Computed values

r2SCAN meta-GGA predicts that tetragonal KAuSn₃ (#107) has a principal EFG component Vzz at the K site of 0.72 ×10²¹ V/m², a potassium electric field gradient (EFG) asymmetry parameter of 0.00, a magnitude of the K quadrupole coupling constant of 1.05 MHz and a highest nuclear quadrupole resonance frequency of potassium of 0.526 MHz.
r2SCAN meta-GGA predicts that Hf4InAsN2 (P-6m2) has a principal EFG component Vzz at the In site of -23.5 ×10²¹ V/m², an indium electric field gradient (EFG) asymmetry parameter of 0.00, a magnitude of the In quadrupole coupling constant of 439 MHz, a highest nuclear quadrupole resonance frequency of indium of 73.2 MHz, a principal EFG component Vzz at the As site of 2.36 ×10²¹ V/m² and an arsenic electric field gradient (EFG) asymmetry parameter of 0.00.
r2SCAN meta-GGA gives Hf6Zn6N (Fd-3m) a principal EFG component Vzz at the Hf site of 11.9 ×10²¹ V/m², a hafnium electric field gradient (EFG) asymmetry parameter of 0.14, a magnitude of the Hf quadrupole coupling constant of 966 MHz, a highest nuclear quadrupole resonance frequency of hafnium of 207 MHz and a principal EFG component Vzz at the N site of 0.00 ×10²¹ V/m².
r2SCAN meta-GGA gives orthorhombic Nb₂VSb (#40) a principal EFG component Vzz at the V site of -1.92 ×10²¹ V/m², a vanadium electric field gradient (EFG) asymmetry parameter of 0.40, a magnitude of the V quadrupole coupling constant of 2.41 MHz, a highest nuclear quadrupole resonance frequency of vanadium of 0.508 MHz, a principal EFG component Vzz at the Sb site of -3.00 ×10²¹ V/m² and an antimony electric field gradient (EFG) asymmetry parameter of 0.22.
r2SCAN+rVV10 gives tetragonal Rb₂AsBr₅ (#107) a principal EFG component Vzz at the Rb site of 0.93 ×10²¹ V/m², a rubidium electric field gradient (EFG) asymmetry parameter of 0.66, a magnitude of the Rb quadrupole coupling constant of 3.00 MHz, a highest nuclear quadrupole resonance frequency of rubidium of 1.61 MHz, a principal EFG component Vzz at the As site of -7.63 ×10²¹ V/m² and an arsenic electric field gradient (EFG) asymmetry parameter of 0.00.
r2SCAN meta-GGA gives Ta5AlGe2 (I4/mcm) a principal EFG component Vzz at the Al site of 1.13 ×10²¹ V/m², an aluminum electric field gradient (EFG) asymmetry parameter of 0.00, a magnitude of the Al quadrupole coupling constant of 3.99 MHz, a highest nuclear quadrupole resonance frequency of aluminum of 1.20 MHz, a principal EFG component Vzz at the Ge site of 7.86 ×10²¹ V/m² and a germanium electric field gradient (EFG) asymmetry parameter of 0.53.
r2SCAN meta-GGA gives monoclinic Sr₄IrSn (#15) a principal EFG component Vzz at the Sn site of 14.9 ×10²¹ V/m² and a tin electric field gradient (EFG) asymmetry parameter of 0.19.
r2SCAN meta-GGA gives La2Rh3CuGe4 (P-4m2) a principal EFG component Vzz at the La site of 4.85 ×10²¹ V/m², a lanthanum electric field gradient (EFG) asymmetry parameter of 0.57, a magnitude of the La quadrupole coupling constant of 24.2 MHz, a highest nuclear quadrupole resonance frequency of lanthanum of 5.00 MHz, a principal EFG component Vzz at the Cu site of 2.11 ×10²¹ V/m² and a copper electric field gradient (EFG) asymmetry parameter of 0.00.
r2SCAN+rVV10 gives monoclinic C₂₂H₁₄Cl₂O (#7) a principal EFG component Vzz at the O site of -21.0 ×10²¹ V/m², an oxygen electric field gradient (EFG) asymmetry parameter of 0.24, a magnitude of the O quadrupole coupling constant of 13.0 MHz and a highest nuclear quadrupole resonance frequency of oxygen of 3.86 MHz.
r2SCAN meta-GGA gives rhombohedral LaAl₃(BO₃)₄ (#155) a principal EFG component Vzz at the La site of -8.35 ×10²¹ V/m², a lanthanum electric field gradient (EFG) asymmetry parameter of 0.00, a magnitude of the La quadrupole coupling constant of 41.6 MHz, a highest nuclear quadrupole resonance frequency of lanthanum of 8.91 MHz, a principal EFG component Vzz at the Al site of 0.44 ×10²¹ V/m² and an aluminum electric field gradient (EFG) asymmetry parameter of 0.21.
r2SCAN meta-GGA predicts that YPtIn (P-62m) has a principal EFG component Vzz at the Y site of 3.03 ×10²¹ V/m², an yttrium electric field gradient (EFG) asymmetry parameter of 0.22, a principal EFG component Vzz at the In site of -3.35 ×10²¹ V/m², an indium electric field gradient (EFG) asymmetry parameter of 0.95, a magnitude of the In quadrupole coupling constant of 62.5 MHz and a highest nuclear quadrupole resonance frequency of indium of 9.60 MHz.
r2SCAN meta-GGA predicts that orthorhombic Y₃Au₄Sn₂Si₂ (#71) has a principal EFG component Vzz at the Sn site of 10.2 ×10²¹ V/m², a tin electric field gradient (EFG) asymmetry parameter of 0.59 and a principal EFG component Vzz at the Si site of 1.15 ×10²¹ V/m².